Simulation summary

Within r2SCAN, Li₂Cu₅Si₄O₁₄ [P-1] is found to have a conventional cell volume of 270.8 Å³ and a number of formula units Z of 1.
Rb₃Y₃PuSe₈ [R-3m] was studied in r²SCAN+rVV10, where its conventional cell volume (hexagonal axes, Z = 3) equals 1444 Å³.
HfPtSi [Pnma] was studied in LDA, where its conventional cell volume (12 atoms) equals 185.8 Å³ and its volume per atom equals 15.48 Å³.
Rb₂SeO₂F₄ [I4/mmm] was studied in CAM-B3LYP, where its conventional cell volume equals 321.1 Å³, its number of formula units Z equals 2 and its volume per atom equals 17.84 Å³.
CdGa₄Sb₄Se [R3m] was studied in N12, where its conventional cell volume (hexagonal axes) equals 858.3 Å³ and its number of formula units Z equals 3.
Within r2SCAN, Ta₄Al₂CN [P-31m] is found to have a conventional cell volume of 336.3 Å³, a number of formula units Z of 3 and a volume per atom of 14.01 Å³.
Within r²SCAN+rVV10, MnNi₃Ga₂ [P-3m1] is found to have a conventional cell volume of 71.30 Å³ and a number of formula units Z of 1.
Within vdW-DF3-opt2, dolerophanite (Cu₂O(SO₄)) is found to have a conventional cell volume of 384.0 Å³ and a number of atoms in the cell of 32.
NaCl-type BaS was studied in PBE, where its conventional cell volume (8 atoms) equals 268.0 Å³ and its volume per atom equals 33.50 Å³.
LiCo3FeS5 [P1] was studied in r²SCANh, where its conventional cell volume equals 381.2 Å³ and its number of atoms in the cell equals 20.
bixbyite Sc₂O₃ was studied in PBE0, where its conventional cell volume (80 atoms) equals 948.0 Å³ and its volume per atom equals 11.85 Å³.
Within rigid-ion Morse (force field), SnGeO₄ [P2₁/c] is found to have a conventional cell volume of 127.4 Å³ and a number of formula units Z of 2.
InPbSb [Cm] was studied in PBEsol, where its conventional cell volume (Z = 4) equals 342.9 Å³.
YZrIrO6 [Pca21] was studied in r²SCAN+rVV10, where its conventional cell volume (Z = 4) equals 436.0 Å³.
Within r2SCAN, Ti₂N₂IBr [Pmm2] is found to have a conventional cell volume of 121.9 Å³ and a number of formula units Z of 1.
Within PBEsol, InAlSe3 [Cc] is found to have a conventional cell volume of 534.3 Å³, a number of atoms in the cell of 20 and a volume per atom of 26.71 Å³.